Calculations on HfClI3 (P63mc) with r2SCAN-L (remark: doubtful: it includes the strain energy of another functional's geometry) yield a ΔHf of -1.3 eV/atom. With DFT (r2SCAN), we obtain for CaSb2O4 (C2/m) a ΔHf of -2.0 eV/atom. With DFT (PBEsol), we obtain for CaF2 (P42/mnm, tetragonal) a ΔHf of -3.9 eV/atom. Experiment gives CaF2 (Fm-3m) a formation enthalpy of -290.2 kcal/mol (291 K, precipitated). With MS-PBEl, we obtain for BaIrO5 (P-1, triclinic) (remark: doubtful: it includes the strain energy of another functional's geometry) a ΔHf of -1.1 eV/atom. With DFT (PBEsol), we obtain for ordered Cd0.75Zn0.25S (P3m1, trigonal) a ΔHf of -0.7 eV/atom. With DFT (r2SCAN), we obtain for LuAg3Sc2S6 (P31m, trigonal) a ΔHf of -1.5 eV/atom. Calculations on Sr2Ir3ZnSn4 (P-4m2, tetragonal) with DFT (r2SCAN) yield a ΔHf of -0.5 eV/atom. Calculations on FrSb (P212121, orthorhombic) with r2SCAN+rVV10 yield a ΔHf of -0.6 eV/atom. Calculations on Li2BiSbSe2S2 (R-3m, rhombohedral) with optB88-vdW yield a ΔHf of -0.8 eV/atom. Calculations on Mn2AlPd9 (P-3m1, trigonal) with DFT (r2SCAN) yield a ΔHf of -0.5 eV/atom. Calculations on Y3Au4Al2 (C2/m) with DFT (r2SCAN) yield a ΔHf of -0.9 eV/atom. Calculations on Sc2TeSe (P-6m2) with DFT (r2SCAN) yield a ΔHf of -1.5 eV/atom. Calculations on MnO2 (Pa-3) with r2SCAN+U yield a ΔHf of -1.7 eV/atom. As measured, MnO2 (phase not stated) has a formation enthalpy of -124.5 kcal/mol (298 K, crystalline). With DFT (r2SCAN), we obtain for YNi6Ga6 (Immm) a ΔHf of -0.5 eV/atom. Calculations on K3NaNp2S6 (C2/m) with r2SCAN+rVV10 yield a ΔHf of -1.8 eV/atom. Calculations on TlLa2AgS4 (Cmcm, orthorhombic) with r2SCAN+rVV10 yield a ΔHf of -1.7 eV/atom. Calculations on Ti2MoS4Se2 (Cm, monoclinic) with rev-vdW-DF2 yield a ΔHf of -1.1 eV/atom. Calculations on LiMnSb (P4/nmm, tetragonal) with DFT (PBEsol) (remark: not the ground state) yield a ΔHf of 0.0 eV/atom. With hybrid DFT (HSE06), we obtain for Cu2AgB (R3m) (remark: doubtful: it includes the strain energy of another functional's geometry) a ΔHf of 0.5 eV/atom. With MS0, we obtain for Ba2AgIn7 (P-4m2, tetragonal) (remark: doubtful: it includes the strain energy of another functional's geometry) a ΔHf of -0.5 eV/atom. Calculations on Zr4ZnC2Bi (P-6m2, hexagonal) with DFT (LDA) yield a ΔHf of -0.7 eV/atom. With r2SCAN+U, we obtain for K3BaMn2Al2O8 (P-4, tetragonal) a ΔHf of -2.5 eV/atom. With DFT (r2SCAN), we obtain for ZnSi64 (P-43m, cubic) a ΔHf of 0.0 eV/atom. With DFT (r2SCAN), we obtain for Sr3Mg4Pt4 (Immm, orthorhombic) a ΔHf of -0.8 eV/atom. With DFT (r2SCAN), we obtain for ZrTaReMoS8 (Pmm2, orthorhombic) (remark: doubtful: it includes the strain energy of another functional's geometry) a ΔHf of -1.1 eV/atom. Calculations on BaGe4O9 (Pca21, orthorhombic) with DFT (r2SCAN) yield a ΔHf of -2.1 eV/atom. Calculations on LuInO3 (P63cm, hexagonal) with r2SCANh yield a ΔHf of -2.8 eV/atom. Calculations on Cd3Al3Sb3SO2 (Cm, monoclinic) with MACE-MPA-0 (machine-learned potential) yield a ΔHf of -0.7 eV/atom. With DFT (LDA), we obtain for Ag2CuAl (P2/m, monoclinic) (remark: doubtful: it includes the strain energy of another functional's geometry) a ΔHf of 0.0 eV/atom. Calculations on ScCoC2 (Amm2, orthorhombic) with WC (remark: doubtful: it includes the strain energy of another functional's geometry) yield a ΔHf of -0.4 eV/atom. Calculations on HgPSeS2 (P-1, triclinic) with r2SCAN+rVV10 yield a ΔHf of -0.3 eV/atom. Calculations on NbMn4Ru (F-43m, cubic) with DFT (r2SCAN) yield a ΔHf of 0.0 eV/atom.